Simulation summary

compound  symmetry  method  result
Na2VCl5  C2/m, no. 12  r2SCAN+U+rVV10  V_zz at the Na nucleus -0.52 ×10²¹ V/m²; η_Q(Na) 0.76; Na NQCC (absolute value) 1.32 MHz; highest ν_NQR(Na) 0.718 MHz; V_zz at the V nucleus -3.27 ×10²¹ V/m²; η_Q(V) 0.41
WCo6Al5  Cmmm, no. 65  r²SCAN  V_zz at the W nucleus -6.85 ×10²¹ V/m²; η_Q(W) 0.28
Ca2YAl  P4mm, no. 99  r²SCAN  V_zz at the Y nucleus 0.54 ×10²¹ V/m²; η_Q(Y) 0.00; V_zz at the Al nucleus -0.92 ×10²¹ V/m²; η_Q(Al) 0.00; Al NQCC (absolute value) 3.27 MHz; highest ν_NQR(Al) 0.981 MHz
Sr2ZnSi2  C2/m, no. 12  r²SCAN  V_zz at the Zn nucleus 6.45 ×10²¹ V/m²; η_Q(Zn) 0.06; Zn NQCC (absolute value) 19.0 MHz; highest ν_NQR(Zn) 5.71 MHz
SbSeF  P3m1, no. 156  r2SCAN+rVV10  V_zz at the F nucleus -4.20 ×10²¹ V/m²; η_Q(F) 0.00
Pd6Ga2Sb  P-62m, no. 189  r²SCAN  V_zz at the Ga nucleus 7.85 ×10²¹ V/m²; η_Q(Ga) 0.00; Ga NQCC (absolute value) 32.5 MHz; highest ν_NQR(Ga) 16.2 MHz; V_zz at the Sb nucleus 10.8 ×10²¹ V/m²; η_Q(Sb) 0.00
MnPd4Au4  I4/mmm  r²SCAN  V_zz at the Mn nucleus -0.41 ×10²¹ V/m²; η_Q(Mn) 0.00; Mn NQCC (absolute value) 3.27 MHz; highest ν_NQR(Mn) 0.982 MHz; V_zz at the Pd nucleus -2.36 ×10²¹ V/m²; η_Q(Pd) 0.19
AgGa  Pmmn, no. 59  r²SCAN  V_zz at the Ag nucleus -1.01 ×10²¹ V/m²; η_Q(Ag) 0.97; V_zz at the Ga nucleus -4.63 ×10²¹ V/m²; η_Q(Ga) 0.38; Ga NQCC (absolute value) 19.1 MHz; highest ν_NQR(Ga) 9.81 MHz
C14H19NO5  P-1, no. 2  r2SCAN+rVV10  V_zz at the N nucleus -7.65 ×10²¹ V/m²; η_Q(N) 0.21; N NQCC (absolute value) 3.78 MHz; highest ν_NQR(N) 3.03 MHz
La7YAl8O24  Pm-3m, no. 221  r²SCAN  V_zz at the Y nucleus 0.00 ×10²¹ V/m²; V_zz at the Al nucleus -0.043 ×10²¹ V/m²; η_Q(Al) 0.00; Al NQCC (absolute value) 0.151 MHz; highest ν_NQR(Al) 0.045 MHz
Ca2AlGeP  P21/m  r²SCAN  V_zz at the Al nucleus 0.59 ×10²¹ V/m²; η_Q(Al) 0.94; Al NQCC (absolute value) 2.09 MHz; highest ν_NQR(Al) 0.558 MHz; V_zz at the Ge nucleus 2.45 ×10²¹ V/m²; η_Q(Ge) 0.73
TmNiSi2  Cmcm, no. 63  r²SCAN  V_zz at the Ni nucleus 0.34 ×10²¹ V/m²; η_Q(Ni) 0.13; Ni NQCC (absolute value) 1.34 MHz; highest ν_NQR(Ni) 0.674 MHz
LaPt4GaAl2  R-3m  r²SCAN  V_zz at the La nucleus -4.10 ×10²¹ V/m²; η_Q(La) 0.00; La NQCC (absolute value) 20.4 MHz; highest ν_NQR(La) 4.38 MHz; V_zz at the Ga nucleus 0.73 ×10²¹ V/m²; η_Q(Ga) 0.00
VCoRuIr  Pmmm  r²SCAN  V_zz at the V nucleus -1.09 ×10²¹ V/m²; η_Q(V) 0.13; V NQCC (absolute value) 1.37 MHz; highest ν_NQR(V) 0.294 MHz; η_Q(Co) 0.97
TlSn2Br6  C2/m, no. 12  r2SCAN+rVV10  V_zz at the Tl nucleus 7.29 ×10²¹ V/m²; η_Q(Tl) 0.21; V_zz at the Sn nucleus -5.88 ×10²¹ V/m²; η_Q(Sn) 0.39
C24H32N2NiO10  P-1, no. 2  r2SCAN+rVV10  V_zz at the N nucleus -6.87 ×10²¹ V/m²; η_Q(N) 0.13; N NQCC (absolute value) 3.39 MHz; highest ν_NQR(N) 2.66 MHz; V_zz at the Ni nucleus -2.13 ×10²¹ V/m²; η_Q(Ni) 0.77
Ba2NbF8  Cm, no. 8  r²SCAN  V_zz at the Ba nucleus -11.0 ×10²¹ V/m²; η_Q(Ba) 0.48; Ba NQCC (absolute value) 62.7 MHz; highest ν_NQR(Ba) 32.5 MHz; V_zz at the Nb nucleus 16.9 ×10²¹ V/m²; η_Q(Nb) 0.82
Zr2Fe3Al  P63/mmc, no. 194  r²SCAN  V_zz at the Zr nucleus -0.94 ×10²¹ V/m²; η_Q(Zr) 0.00; Zr NQCC (absolute value) 4.02 MHz; highest ν_NQR(Zr) 1.20 MHz; V_zz at the Fe nucleus -4.74 ×10²¹ V/m²; η_Q(Fe) 0.03
TlPdTe  C2/m  r2SCAN+rVV10  V_zz at the Tl nucleus 11.2 ×10²¹ V/m²; η_Q(Tl) 0.72; V_zz at the Te nucleus -14.3 ×10²¹ V/m²; η_Q(Te) 0.88
Cs2TlRh3F12  R-3m  r²SCAN  V_zz at the Cs nucleus -6.23 ×10²¹ V/m²; η_Q(Cs) 0.00; Cs NQCC (absolute value) 0.517 MHz; highest ν_NQR(Cs) 0.111 MHz; V_zz at the Tl nucleus 6.09 ×10²¹ V/m²; η_Q(Tl) 0.00
BaSr2Ti2O7  I4/mmm, no. 139  r²SCAN  V_zz at the Ba nucleus 3.94 ×10²¹ V/m²; η_Q(Ba) 0.00; Ba NQCC (absolute value) 22.5 MHz; highest ν_NQR(Ba) 11.3 MHz; V_zz at the Sr nucleus -4.97 ×10²¹ V/m²; η_Q(Sr) 0.00
TaNb2Rh5  Pbam  r²SCAN  V_zz at the Ta nucleus 6.71 ×10²¹ V/m²; η_Q(Ta) 0.83; Ta NQCC (absolute value) 515 MHz; highest ν_NQR(Ta) 102 MHz; V_zz at the Nb nucleus -0.87 ×10²¹ V/m²; η_Q(Nb) 0.67
ZrGa  Cmcm  r²SCAN  V_zz at the Zr nucleus 1.95 ×10²¹ V/m²; η_Q(Zr) 0.66; Zr NQCC (absolute value) 8.31 MHz; highest ν_NQR(Zr) 2.33 MHz; V_zz at the Ga nucleus 2.48 ×10²¹ V/m²; η_Q(Ga) 0.97
CrNi3Sb4  P-3m1, no. 164  r²SCAN  V_zz at the Cr nucleus -2.92 ×10²¹ V/m²; η_Q(Cr) 0.00; Cr NQCC (absolute value) 10.6 MHz; highest ν_NQR(Cr) 5.29 MHz